According to r2SCAN+rVV10, MnSb2Te4 (C2/m) has an elastic constant (C46) of -0.2 GPa.

At the r²SCAN level, Sr2CoIr2 (Immm) shows a volume of 22.2 Å³ per atom.

At the r²SCAN level, Ag2TeS (P1) shows a volume of 22.9 Å³ per atom.

At the GGA-PBEsol level, Nb4Mn4Ni4AlGa3 (P-43m) shows a volume of 12.9 Å³ per atom.

At the r2SCAN+U level, Tl2NiRh3F12 (R-3m) shows a mean Bader charge (Tl) of 0.92 e, a mean Bader charge (Ni) of 1.52 e, a mean Bader charge (Rh) of 1.56 e and a mean Bader charge (F) of -0.67 e.

According to r2SCAN+U+rVV10, Cs2PbFeBr6 (Immm) has a distance to the next valence band of its spin of 0.10 eV.

According to r2SCAN+rVV10, ZrTiS6 (Pm) (at 600 K) has a cubic forces at classical thermal displacements percent of harmonic of 23, a four phonon percent of heat carrying phonons scattering of 21 and a tunnelling percent of conductivity of 8.

According to r2SCAN+rVV10, Cs2Be7FeHf8Te8 (P1) has a density of 7.47 g/cm³, an energy above competing phases of 34 meV/atom, a cohesive energy of 4.80 eV/atom and a states at Fermi level of 0.27 per eV per atom.

At the PET-MAD-S 1.6 (machine-learned potential) level, CuInSn (P42/mmc) shows a lowest optical phonon at the zone centre (negative if imaginary) of 65.58 cm⁻¹.

According to HSE06+SOC, p-type conduction in lithium aluminum telluride (I-42d) has a highest power factor over relaxation time (300 K) of 7.9 ×10¹⁰ W/(m K² s), a highest power factor over relaxation time (600 K) of 24 ×10¹⁰ W/(m K² s) and a highest power factor over relaxation time (900 K) of 36 ×10¹⁰ W/(m K² s).

At the r²SCAN level, ZrTa2P (Cmcm) shows a volume of 17.5 Å³ per atom.

At the r²SCAN level, Ag2GaAlS4 (I-4) shows a density of 4.28 g/cm³, an energy above competing phases of 1 meV/atom and a cohesive energy of 3.76 eV/atom.

At the r2SCAN+SOC level, PdGeS3 (C2/m) (remark: The undoped crystal's own electrons and holes change the coefficient by 10 μV/K or more up to 10¹⁸ per cm³ at 900 K, and the second set's often at heavier doping and lower temperature too. Those values hang on the gap, and on giving electrons and holes the same relaxation time. r2SCAN usually makes a gap too narrow) shows a undoped conductivity over relaxation time (best conducting, 900 K) of 0.0043 ×10¹⁸ per Ω m s and a undoped conductivity over relaxation time (second, 900 K) of 0.0026 ×10¹⁸ per Ω m s.

At the vdW-DF-C09 level, the (100) surface of Mg3ZnO4 (Imm2) (8.7 Å film) shows a surface ionization energy of 5.11 eV.

According to r²SCAN, CaMg4Si2 (P42/mnm) has an interband ε2 (0.5 eV) of 38, an interband ε2 (0.75 eV) of 24, an interband ε2 (1 eV) of 17, an interband ε2 (1.25 eV) of 20, an interband ε2 (1.5 eV) of 20 and an interband ε2 (2 eV) of 29.

According to r²SCAN, NiAs-type PtSb (P63/mmc) has an elastic constant (C11) of 180 GPa, an elastic constant (C12) of 115 GPa, an elastic constant (C13) of 103 GPa, an elastic constant (C33) of 237 GPa and an elastic constant (C44) of 24.6 GPa.